First-principles data

Bi2Se2S (R-3m, rhombohedral) by AMSET without the carriers' screening of phonons (r²SCAN's bands fitted to HSE06's, with spin-orbit coupling) -> Seebeck coefficient calculated with AMSET at 600 K and an electron concentration of 10¹⁹ cm⁻³ -202 uV/K, polar optical phonon scattering rate of electrons in the pure crystal at 600 K 106.0 per ps, POP share of the total electron scattering rate at 600 K (pure crystal) 94 %, AMSET n-type conductivity at 600 K for n = 10¹⁹ cm⁻³ 102 S/cm